Simulation summary

| Formula | Symmetry | Method | Theoretical E_gap [eV] |
|---|---|---|---|
| Ca2Pt12Ge7 | P-3 | HSE06 | 0.00 |
| Pd9Cu2Te | P4/mmm | HSE06 | 0.00 |
| Mn3Sb4(N2H4)2(OH)2S8 | P-1 | HSE06 | 2.12 |
| Li3LuAs2 | P-3m1 | HSE06 | 0.66 |